First-principles data

When electrons in Pb3Ga3Ge2SbO14 in P321, #150 is calculated with r2SCAN with spin–orbit coupling, the Seebeck coefficient at 600 K (doping 1e+18 per cm³) is -510 μV/K, the Seebeck coefficient at 600 K (doping 1e+19 per cm³) is -314 μV/K and the Seebeck coefficient at 600 K (doping 1e+20 per cm³) is -136 μV/K.
We ran r2SCAN with spin–orbit coupling on electrons in K2S3 in Cmc21, #36 and found that its Seebeck coefficient at 600 K (doping 1e+18 per cm³) is -587 μV/K, its Seebeck coefficient at 600 K (doping 1e+19 per cm³) is -390 μV/K, its Seebeck coefficient at 600 K (doping 1e+20 per cm³) is -202 μV/K and its Seebeck coefficient at 600 K (doping 1e+21 per cm³) is -58 μV/K.
When holes in Na2BeF4 in P21/c, #14 is calculated with r2SCAN with spin–orbit coupling (remark: The holes are so heavy that they may hop rather than move in bands, which the calculation assumes), the Seebeck coefficient at 600 K (doping 1e+18 per cm³) is 914 μV/K, the Seebeck coefficient at 600 K (doping 1e+19 per cm³) is 715 μV/K, the Seebeck coefficient at 600 K (doping 1e+20 per cm³) is 517 μV/K and the Seebeck coefficient at 600 K (doping 1e+21 per cm³) is 318 μV/K.
When electrons in Zr2NiAs2 in P63/mmc, #194 is calculated with HSE06 with spin–orbit coupling, the Seebeck coefficient at 600 K (doping 1e+18 per cm³) is -25 μV/K, the Seebeck coefficient at 600 K (doping 1e+19 per cm³) is -25 μV/K, the Seebeck coefficient at 600 K (doping 1e+20 per cm³) is -26 μV/K and the Seebeck coefficient at 600 K (doping 1e+21 per cm³) is -33 μV/K.
When holes in In2S in P31m, #157 is calculated with r2SCAN with spin–orbit coupling (remark: The undoped crystal's own electrons and holes change the coefficient by 10 μV/K or more up to 10²⁰ per cm³ at 300 K, up to 10²⁰ at 600 K and up to 10²¹ at 900 K, and the second set's often at heavier doping and lower temperature too. Those values hang on the overlap, and on giving electrons and holes the same relaxation time. r2SCAN can close a real gap. HSE06 gives these bands no gap), the Seebeck coefficient at 600 K (doping 1e+18 per cm³) is 54 μV/K, the Seebeck coefficient at 600 K (doping 1e+19 per cm³) is 55 μV/K, the Seebeck coefficient at 600 K (doping 1e+20 per cm³) is 64 μV/K and the Seebeck coefficient at 600 K (doping 1e+21 per cm³) is 57 μV/K.
We ran r2SCAN with spin–orbit coupling on electrons in β-Be(OH)2 and found that its Seebeck coefficient at 600 K (doping 1e+18 per cm³) is -503 μV/K, its Seebeck coefficient at 600 K (doping 1e+19 per cm³) is -307 μV/K and its Seebeck coefficient at 600 K (doping 1e+20 per cm³) is -131 μV/K.
When holes in Ca2GaAlO5 in Ima2, #46 is calculated with HSE06 with spin–orbit coupling, the Seebeck coefficient at 600 K (doping 1e+18 per cm³) is 650 μV/K, the Seebeck coefficient at 600 K (doping 1e+19 per cm³) is 451 μV/K, the Seebeck coefficient at 600 K (doping 1e+20 per cm³) is 254 μV/K and the Seebeck coefficient at 600 K (doping 1e+21 per cm³) is 76 μV/K.